| Formula | Space group | Functional | Result |
|---|---|---|---|
| Ag1 Ti4 Zn1 | P4/mmm | PET-OMat-S (machine-learned potential) | unit-cell volume 101.0 Å³; number of formula units Z 1 |
| Ga2 N1 P1 | P3m1 | SCAN | volume of the conventional unit cell 62.23 Å³; number of formula units Z 1; volume per atom 15.56 Å³ |
| Mg3Hg2Se5 | I-4m2 | HSE06 hybrid DFT | unit-cell volume 551.0 Å³; number of formula units Z 2 |
| Br1 I4 K5 | I4/mmm | PET-MAD-S 1.6 (machine-learned potential) | unit cell volume 855.4 Å³; number of atoms in the cell 20 |
| Cl3 Ta1 | P-62m | r²SCAN+rVV10 | cell volume 195.4 Å³; number of atoms in the cell 8 |
| Cs1 F3 V1 | R3m | r²SCAN+U | unit cell volume (hexagonal axes, Z = 36) 2939 Å³ |
| Mg1 Pd3 Y2 | P4/mmm | r²SCAN+D3(BJ) | unit cell volume 115.5 Å³; number of atoms in the cell 6; volume per atom 19.24 Å³ |
| N1 Sb1 Ti2 | P6_3/mmc | r2SCAN meta-GGA | cell volume V (Z = 2) 116.0 Å³ |
| As2 Pd2 Sr1 | I4/mmm | DFT (PBEsol) | unit-cell volume (Z = 2) 194.8 Å³; volume per atom 19.48 Å³ |
| Li4 Nb1 O12 Ta3 | R3 | r2SCAN meta-GGA | unit cell volume (hexagonal axes) 631.2 Å³; number of atoms in the cell 60 |
| BaSc8As4Se6 | P2/m | r2SCAN meta-GGA | cell volume V 448.0 Å³; number of formula units Z 1 |
| AlBN2 | P-4m2 | SCAN | unit cell volume 32.12 Å³; number of atoms in the cell 4 |
| N1 Rh1 Sr2 Zn1 | P4/mmm | MS0 | unit-cell volume (Z = 1) 111.7 Å³ |
| Ba1 O4 Pt2 | P-1 | r2SCAN meta-GGA | unit cell volume (14 atoms) 201.5 Å³ |
| zinc-blende SiGe | F-43m | optB88-vdW | unit cell volume (8 atoms) 177.4 Å³ |
| Cd1 Pb2 Se3 | P-3m1 | PET-OMat-S (machine-learned potential) | volume of the conventional unit cell 166.9 Å³; number of formula units Z 1 |
| Co1 N1 Pd1 Zn2 | P4/mmm | OFR2 | cell volume 60.08 Å³; number of atoms in the cell 5 |
| Ba4 Lu3 O10 Y1 | C2 | DFT (PBEsol) | volume of the conventional unit cell (36 atoms) 633.7 Å³ |
| AuAsS | Cm | r²SCAN+D3(BJ) | cell volume (Z = 4) 244.8 Å³ |
| Ba1 F6 Zr1 | Fm-3m | DFT (PBE) | unit cell volume (Z = 4) 798.7 Å³ |
| wurtz-kesterite Cu2ZnGeS4 | - | r2SCAN meta-GGA | unit cell volume 296.8 Å³; number of atoms in the cell 16 |
| InSiTe3 | R-3 | HSE06+D3 | volume of the unit cell (hexagonal axes) 868.2 Å³; number of formula units Z 6 |
| As1 K2 Na1 | F-43m | PET-OMat-S (machine-learned potential) | unit cell volume 480.0 Å³; number of formula units Z 4 |
| Ti8NiIrCo2 | I4/mmm | PET-OMat-S (machine-learned potential) | unit cell volume 353.1 Å³; number of formula units Z 2; volume per atom 14.71 Å³ |